formula	symmetry	functional	result
O4 Pb1 Si1	P2/c	PBEsol	unit cell volume 126.4 Å³; number of atoms in the cell 12
Al6 As1 P2 Sb3	P31m	r2SCAN	unit cell volume (Z = 1) 301.9 Å³
SrN3Br	P21/m	PBEsol	unit cell volume (10 atoms) 176.7 Å³
NbTc3	Fm-3m	r2SCAN	unit cell volume 242.7 Å³; number of atoms in the cell 16
Al2 As1 In2 P3	Pm	PBEsol	unit cell volume 187.5 Å³; number of formula units Z 1; volume per atom 23.44 Å³
La1 N3 W1	Amm2	r2SCAN	unit cell volume (Z = 4) 264.6 Å³
C4 Hf1 Mo1 Si2	P3m1	HSE03	unit cell volume (8 atoms) 98.11 Å³; volume per atom 12.26 Å³
Al2 Ge1 P2 Si1	Cm	PBEsol	unit cell volume (12 atoms) 250.8 Å³
Ag1 Al12 Cu1 Ir2	P3m1	r2SCAN	unit cell volume (Z = 1) 256.3 Å³
ordered Sn0.5Si0.5O2	P2	PBEsol	unit cell volume (18 atoms) 267.4 Å³
Fe2 La4 Mn2 O11	P1	r2SCAN	unit cell volume (19 atoms) 241.7 Å³
Cu2 Gd1 O2 S2 Y1	P4mm	r2SCAN	unit cell volume 122.4 Å³; number of atoms in the cell 8; volume per atom 15.30 Å³
C10H6O4N4	Fmmm	r2SCAN+rVV10	unit cell volume 891.8 Å³; number of atoms in the cell 96
Mn1 Sc1	P4/mmm	r2SCAN	unit cell volume (2 atoms) 38.86 Å³
Mn6Cu2CO	P4/mmm	MACE-MPA-0 (machine-learned potential)	unit cell volume (10 atoms) 135.8 Å³
Br1 Cs2 I5 Mn1	I4mm	HSE03	unit cell volume (18 atoms) 772.9 Å³